Calculated properties

TiRuGa [I4mm] by r2SCAN => net moment 0.00 μB/formula unit
BaNiC2 [Cmcm] by r2SCAN+rVV10 => net moment 0.00 μB/formula unit
MgZn4S5 [Pmn2_1] by r2SCAN => net moment 0.00 μB/formula unit
Sc3Ni7B2 [R-3m] by r2SCAN => net moment 0.00 μB/formula unit
Sr3In2P4 [Pnnm] by r2SCAN+rVV10 => net moment 0.00 μB/formula unit
RaTl2Po2 [R-3m] by HSE06+D3 => net moment 0.00 μB/formula unit
Rb3Ac3NpS8 [R-3m] by r2SCAN+rVV10 => net moment 3.0 μB/formula unit
NbV2Si [P4_2/mmc] by r2SCAN (remark: the magnetic order is undecided) => net moment 0.00 μB/formula unit
GeIrF8 [P-1] by r2SCAN+rVV10 => net moment 0.00 μB/formula unit
CaAl2O4 [Fd-3m] by r2SCANh => net moment 0.00 μB/formula unit
AgInTeSe [Pna2_1] by r2SCAN+rVV10 => net moment 0.00 μB/formula unit
Lu2Se [P63/mmc] by r2SCAN => net moment 1.24 μB/formula unit
Zr2TiZn3 [R-3m] by r2SCAN => net moment 2.16 μB/formula unit
TaNS [Pmmn] by r2SCAN+D4 => net moment 0.00 μB/formula unit
Ru2Co2NiAl5 [Amm2] by r2SCAN+rVV10 => net moment 0.47 μB/formula unit
Pb2Te7O16 [C2] by PBE0 => net moment 0.00 μB/formula unit